Calculated properties

sodium bismuth antimonide (Na$_{3}$Bi$_{4}$Sb) in P4/mmm
functional: r²SCAN+rVV10
width of the clear window above the lowest plasmon: 0.00 eV
width of the hyperbolic range of photon energy: 0.11 eV
chroma C*: 7
lightness L*: 94
redness a*: -1
yellowness b*: 7

lithium magnesium platinum antimonide (LiMg$_{2}$Pt$_{3}$Sb$_{3}$) in P3m1
functional: r2SCAN meta-GGA
width of the clear window above the lowest plasmon: 0.00 eV
width of the hyperbolic range of photon energy: 0.00 eV
chroma C*: 56
lightness L*: 78
redness a*: 13
yellowness b*: 54

Na$_{3}$PoTe$_{2}$ in Cmcm
functional: r²SCAN+rVV10
width of the clear window above the lowest plasmon: 0.74 eV
width of the hyperbolic range of photon energy: 2.91 eV
chroma C*: 1
lightness L*: 70
redness a*: 0.00
yellowness b*: -1

CaY2Te2Se in Immm
functional: r²SCAN+rVV10
width of the clear window above the lowest plasmon: 0.00 eV
width of the hyperbolic range of photon energy: 0.19 eV
chroma C*: 14
lightness L*: 49
redness a*: 10
yellowness b*: 9

rock-salt HfN in Fm-3m
functional: r2SCAN meta-GGA
width of the clear window above the lowest plasmon: 0.13 eV
width of the hyperbolic range of photon energy: 0.00 eV
chroma C*: 5
lightness L*: 97
redness a*: -1
yellowness b*: 5

Ag2ZnCl6 in C2
functional: r²SCAN+rVV10
width of the clear window above the lowest plasmon: 2.51 eV
width of the hyperbolic range of photon energy: 2.06 eV
chroma C*: 20
lightness L*: 67
redness a*: -5
yellowness b*: 19

strontium palladium phosphide (SrPdP) in P-6m2
functional: r2SCAN meta-GGA
width of the clear window above the lowest plasmon: 0.00 eV
width of the hyperbolic range of photon energy: 0.52 eV
chroma C*: 2
lightness L*: 73
redness a*: 0.00
yellowness b*: 1

LiRaPo3 in Cmcm
functional: r²SCAN+rVV10
width of the clear window above the lowest plasmon: 0.00 eV
width of the hyperbolic range of photon energy: 2.16 eV
chroma C*: 51
lightness L*: 80
redness a*: -3
yellowness b*: 51

3R-CS$_{2}$Ta$_{2}$
functional: r2SCAN meta-GGA
width of the clear window above the lowest plasmon: 0.00 eV
width of the hyperbolic range of photon energy: 1.15 eV
chroma C*: 10
lightness L*: 59
redness a*: -3
yellowness b*: -9

BaN2 in C2/c
functional: r²SCAN+D3
width of the clear window above the lowest plasmon: 1.42 eV
width of the hyperbolic range of photon energy: 1.33 eV
chroma C*: 20
lightness L*: 83
redness a*: -3
yellowness b*: 20

Na$_{5}$Bi$_{4}$ intermetallic in Immm
functional: r²SCAN+rVV10
width of the clear window above the lowest plasmon: 0.00 eV
width of the hyperbolic range of photon energy: 2.19 eV
chroma C*: 2
lightness L*: 85
redness a*: -1
yellowness b*: -1

half-Heusler AuMgSn
functional: r2SCAN meta-GGA
width of the clear window above the lowest plasmon: 0.00 eV
width of the hyperbolic range of photon energy: 0.00 eV
chroma C*: 41
lightness L*: 58
redness a*: 38
yellowness b*: -16